| crystal | space group | functional | result |
|---|---|---|---|
| WAu<sub>5</sub> | Cmmm | OFR2 | unit-cell volume (Z = 2) 203.0 Å³ |
| ZnSn<sub>3</sub> | P6<sub>3</sub>/mmc | PET-OMAD-S (machine-learned potential) | volume of the conventional unit cell (8 atoms) 190.7 Å³; volume per atom 23.84 Å³ |
| calcite CaCO3 | R-3c | DFT (PBEsol) | unit cell volume (hexagonal axes, Z = 6) 365.9 Å³ |
| Sr2Cu2SnGe3 | Amm2 | PET-OMAD-S (machine-learned potential) | unit cell volume 340.9 Å³; number of atoms in the cell 16 |
| LaScAl<sub>2</sub>O<sub>6</sub> | P-3m1 | PET-OMat-S (machine-learned potential) | unit cell volume 121.1 Å³; number of formula units Z 1; volume per atom 12.11 Å³ |
| CuTa2O6 | Cmmm | SevenNet-l3i5 (machine-learned potential) | volume of the conventional unit cell 422.4 Å³; number of formula units Z 4 |
| HBO | Pca2<sub>1</sub> | DFT (r2SCAN) | volume of the unit cell (12 atoms) 102.2 Å³; volume per atom 8.520 Å³ |
| GeO2 | C2221 | DFT (r2SCAN) | volume of the conventional unit cell 390.1 Å³; number of formula units Z 8 |
| BaSi | Cmcm | PET-OMat-S (machine-learned potential) | unit cell volume (8 atoms) 255.6 Å³ |
| La<sub>2</sub>Au<sub>2</sub>GePb | P3m1 | rSCAN | unit cell volume (Z = 1) 153.0 Å³; volume per atom 25.50 Å³ |
| Ti<sub>2</sub>Sn<sub>3</sub>O<sub>10</sub> | Cmm2 | hybrid DFT (HSE06) | cell volume 679.8 Å³; number of atoms in the cell 60 |
| Nb<sub>3</sub>Mo | Fm-3m | DFT (PBEsol) | unit-cell volume 268.8 Å³; number of atoms in the cell 16; volume per atom 16.80 Å³ |
| CsNb<sub>2</sub>Cl<sub>7</sub> | P2/c | r²SCAN+rVV10 | unit-cell volume 515.2 Å³; number of formula units Z 2 |
| WCoCu | I4mm | DFT (PBEsol) | unit cell volume 74.14 Å³; number of formula units Z 2; volume per atom 12.36 Å³ |
| ordered Sn<sub>0.5</sub>Ge<sub>0.5</sub>O<sub>2</sub> | Immm | DFT (PBE) | unit-cell volume (48 atoms) 536.6 Å³; volume per atom 11.18 Å³ |
| Ga<sub>2</sub>BP<sub>3</sub> | P3m1 | DFT (PBEsol) | unit cell volume 102.9 Å³; number of atoms in the cell 6 |